First-principles data

Calculations on ScInGaN3 in P3m1, trigonal with GW (G0W0@PBE) yield a calculated energy band gap of 2.6 eV. Calculations on PbLaSbO6 in P6322 with r²SCAN yield a calculated energy band gap of 2.6 eV. Calculations on LuOBr in Pmmn with r2SCAN+D4 yield a calculated energy band gap of 5.1 eV. With PBE, we obtain for LiMg2Sn2 in I4/mmm, tetragonal a calculated energy band gap of 0.0 eV. With r2SCAN+rVV10, we obtain for K2HfI6 in Fm-3m, cubic a calculated energy band gap of 2.3 eV. Calculations on CuVMoO6 in Cm, monoclinic with HSE06 yield a calculated energy band gap of 1.2 eV. With r²SCAN, we obtain for LiIrO3 in C2/m, monoclinic a calculated energy band gap of 0.4 eV. Calculations on KAgTe in P4/nmm, tetragonal with HSE06 yield a calculated energy band gap of 1.7 eV. With revPBE, we obtain for Ta6SnPb in Pm-3 a calculated energy band gap of 0.0 eV. Calculations on CsCuTe4 in Pnnm, orthorhombic with HSE06 yield a calculated energy band gap of 0.0 eV. Calculations on Sr9FeO10 in Cm, monoclinic with r2SCAN+U yield a calculated energy band gap of 2.4 eV. With HSE06, we obtain for Li4BaTe3 in Cmcm, orthorhombic a calculated energy band gap of 2.8 eV.